DFT results

r²SCAN gives Ca$_{2}$Zn$_{2}$Ga in C2/m an energy above the hull (EAH) of 23 meV/atom, a cohesive energy E$_{c}$ of 2.38 eV/atom, a density of states at the Fermi energy of 0.53 per eV per atom, a bare electronic specific heat coefficient γ of 6.20 mJ/(mol K²) and a crystallographic density D$_{x}$ of 4.07 g/cm^3.